According to Meep, on r²SCAN, Nd$_{3}$MgO in Pm$\bar{3}$m has an image contrast of the mask's dense lines of 94.8 % and a two-pitch best-focus delta of the mask of 13.5 nm.